First-principles data

At the r²SCAN+rVV10 shifted to the HSE06 gap level, monoclinic C₄H₆N₈O₈ (P2₁) shows an onset of direct absorption at 1 per μm of 5.37 eV, a theoretical onset above band gap of 0.06 eV, an onset of direct absorption at 10 per μm of 5.48 eV, a direct absorption at 589 nm of 0.00 per μm and an efficiency of an ideal solar cell 0.5 μm thick by direct absorption of 0.0 %.
At the r²SCAN+rVV10 shifted to the HSE06 gap level, tetragonal Cs₂RaBr₄ (I4̄2d) shows an onset of direct absorption at 1 per μm of 5.41 eV, a theoretical onset above band gap of 0.10 eV, an onset of direct absorption at 10 per μm of 6.26 eV, a direct absorption at 589 nm of 0.00 per μm and an efficiency of an ideal solar cell 0.5 μm thick by direct absorption of 0.0 %.
At the r²SCAN shifted to the HSE06 gap level, La3Mg2TaO9 (P21/c) shows an onset of direct absorption at 1 per μm of 5.60 eV, a theoretical onset above band gap of 0.30 eV, an onset of direct absorption at 10 per μm of 5.95 eV, a direct absorption at 589 nm of 0.00 per μm and an efficiency of an ideal solar cell 0.5 μm thick by direct absorption of 0.0 %.
At the r²SCAN+rVV10 shifted to the HSE06 gap level, monoclinic K₃GaS₃ (C2/m) shows an onset of direct absorption at 1 per μm of 4.13 eV, a theoretical onset above band gap of 0.28 eV, an onset of direct absorption at 10 per μm of 4.63 eV, a direct absorption at 589 nm of 0.00 per μm and an efficiency of an ideal solar cell 0.5 μm thick by direct absorption of 0.0 %.